- yttrium rhodium antimonide YRhSb$_2$ in P4/nmm, #129: r²SCAN energy above the hull (EAH) 100 meV atom⁻¹, cohesive energy of the solid 4.53 eV atom⁻¹, DOS at E$_F$ 0.54 per eV per atom, band value of the electronic specific heat coefficient 5.04 mJ/(mol K²), density 7.85 g/cm³, spin-orbit-corrected formation energy per atom -0.861 eV atom⁻¹